compound	space group	functional	result
LaPtCu	P63/mmc	r2SCAN	unscreened intraband plasma energy 4.13 eV; minimum unscreened ħω_p over polarizations 3.87 eV; solar absorptance of an opaque sample 45 %; fraction of daylight transmitted by a 10-nm-thick film 26 %; spectral extent of optical hyperbolicity 0.00 eV
SrNi2B2	Cmcm	r2SCAN	mean imaginary part of the interband dielectric function from 800 to 2500 nm 12
BaCuPuSe3	Cmcm	r²SCAN+rVV10	m_h* (∥ c) 0.37 m_e; hole eff. mass (a direction) 1.4 m_e
SnGeO3	P-31c	r2SCAN	crystallographic density D_x 5.15 g/cm^3; cohesion energy 4.80 eV per atom